First-principles data

compound; symmetry; theory; remark; result
BiInS2; R-3m; HSE06+SOC; -; "intrinsic Seebeck coefficient along the a axis at 300 K -1 μV K⁻¹; intrinsic Seebeck coefficient along the a axis at 600 K -3 μV K⁻¹; intrinsic Seebeck coefficient along the a axis at 900 K -4 μV K⁻¹"
LaY2N3; C2/m; r²SCAN+SOC; The undoped crystal's own electrons and holes change the coefficient by 10 μV/K or more up to 10¹⁸ per cm³ at 600 K and up to 10¹⁹ at 900 K, and the second set's often at heavier doping and lower temperature too. Those values, of which some even have their sign reversed, hang on the gap, and on giving electrons and holes the same relaxation time. r2SCAN usually makes a gap too narrow. HSE06 gives these bands a gap of 1.04 eV; "intrinsic thermopower along the third most conductive direction at 300 K -243 μV K⁻¹; intrinsic thermopower along the third most conductive direction at 600 K -290 μV K⁻¹; intrinsic thermopower along the third most conductive direction at 900 K -219 μV K⁻¹"
Tb2O2Te; I4/mmm; r²SCAN+SOC; -; "intrinsic Seebeck coefficient along the a axis at 900 K 525 μV K⁻¹; undoped c-axis Seebeck coefficient at 900 K 911 μV K⁻¹"
YCuS2; P212121; r²SCAN+SOC; The undoped crystal's own electrons and holes change the coefficient by 10 μV/K or more up to 10¹⁸ per cm³ at 900 K, and the second set's often at heavier doping and lower temperature too. Those values hang on the gap, and on giving electrons and holes the same relaxation time. r2SCAN usually makes a gap too narrow. HSE06 gives these bands a gap of 2.10 eV; thermoelectric power of the undoped crystal at 900 K -463 μV K⁻¹
wurtz-stannite Cu2HgSiSe4; -; r²SCAN+SOC; The undoped crystal's own electrons and holes change the coefficient by 10 μV/K or more up to 10¹⁹ per cm³ at 600 K and up to 10²⁰ at 900 K, and the second set's often at heavier doping and lower temperature too. Those values, of which some even have their sign reversed, hang on the gap, and on giving electrons and holes the same relaxation time. r2SCAN usually makes a gap too narrow. HSE06 gives these bands a gap of 1.01 eV; "thermoelectric power of the undoped crystal at 300 K -391 μV K⁻¹; thermoelectric power of the undoped crystal at 600 K -205 μV K⁻¹; thermoelectric power of the undoped crystal at 900 K -148 μV K⁻¹"
RbSc5Te8; C2/m; HSE06+SOC; -; "intrinsic S(600 K) along the σ_max axis 105 μV K⁻¹; intrinsic S(900 K) along the σ_max axis 40 μV K⁻¹; undoped Seebeck coefficient along the second-best conducting direction at 600 K 311 μV K⁻¹; undoped Seebeck coefficient along the second-best conducting direction at 900 K 249 μV K⁻¹; intrinsic thermopower along the third most conductive direction at 600 K 147 μV K⁻¹; intrinsic thermopower along the third most conductive direction at 900 K 181 μV K⁻¹"
ZnSiP; C2/m; HSE06+SOC; -; "intrinsic S(300 K) along the σ_max axis -3 μV K⁻¹; intrinsic S(600 K) along the σ_max axis -26 μV K⁻¹; intrinsic S(900 K) along the σ_max axis -41 μV K⁻¹; undoped Seebeck coefficient along the second-best conducting direction at 300 K -165 μV K⁻¹; undoped Seebeck coefficient along the second-best conducting direction at 600 K -92 μV K⁻¹; undoped Seebeck coefficient along the second-best conducting direction at 900 K -53 μV K⁻¹"
BiCuSCl2; Cmcm; HSE06+SOC; -; "intrinsic Seebeck coefficient along the a axis at 600 K -942 μV K⁻¹; intrinsic Seebeck coefficient along the a axis at 900 K -669 μV K⁻¹; undoped thermopower at 600 K with ∇T along b 501 μV K⁻¹; undoped thermopower at 900 K with ∇T along b 289 μV K⁻¹; undoped c-axis Seebeck coefficient at 900 K 254 μV K⁻¹"